Calculated properties

Compound & Symmetry & Method & Result \\
\hline
TiIrSi2 & Pmc21 & MACE-MPA-0 (machine-learned potential) & cell volume V (Z = 2) 111.6 Å³ \\
Ba$_{2}$ZrTiO$_{6}$ & No. 99 & DFT-PBE & cell volume 142.1 Å³; number of formula units Z 1 \\
TiSi2O6 & C2 & rigid-ion Morse (force field) & unit-cell volume (18 atoms) 258.5 Å³ \\
NbV$_{3}$O$_{10}$ & No. 1 & PET-OMAD-S (machine-learned potential) & unit cell volume (14 atoms) 175.9 Å³ \\
Pb6SiO8 & P63mc & SevenNet-l3i5 (machine-learned potential) & unit-cell volume 625.9 Å³; number of atoms in the cell 30 \\
IrNiSi$_{2}$ & No. 31 & DFT-r2SCAN & unit-cell volume (Z = 2) 106.2 Å³ \\
Ag2WO4 & Fddd & r2SCAN+rVV10 & unit-cell volume 843.9 Å³; number of atoms in the cell 56 \\
ZnGa$_{2}$SiS$_{6}$ & No. 1 & r2SCAN+rVV10 & cell volume (20 atoms) 416.0 Å³ \\
Na$_{2}$CuCoF$_{6}$ & No. 14 & r2SCAN+U & unit cell volume 231.6 Å³; number of formula units Z 2 \\
Cs$_{2}$CuFe$_{3}$F$_{12}$ & No. 2 & r2SCAN+U & cell volume (Z = 1) 285.7 Å³ \\
GeRuO$_{4}$ & No. 12 & DFT-r2SCAN & unit cell volume (Z = 4) 239.5 Å³ \\
calcite-type GaBO$_{3}$ & - & DFT-r2SCAN & cell volume (hexagonal axes) 257.1 Å³; number of formula units Z 6 \\